- CoIrRhTi (Pmmm, No. 47): DFT-r2SCAN (remark: metallic, and in good metals electrons carry most of the heat) bulk-to-shear modulus ratio 2.00, longitudinal wave velocity 5.64 km/s, shear wave velocity 3.09 km/s, average sound speed v_avg 3.44 km/s, Debye temperature 431 K, minimum lattice thermal conductivity 1.2 W/m·K
- Ba6Cl3P2Rh (C2/m, No. 12): r2SCAN+rVV10 hull distance 0.0 meV atom⁻¹, E_coh per atom 4.28 eV/atom, calculated density 4.47 g/cc
- orthorhombic yttrium trifluoride, C interstitial migration, q = +4: DFT-r2SCAN migration barrier Em in the [0 1 0] direction 1.97 eV, upper bound for the barrier height of long-range 3-D migration 2.41 eV
- Hf2Ti3VN6 (P-3m1): DFT-PBEsol incompressibility 291 GPa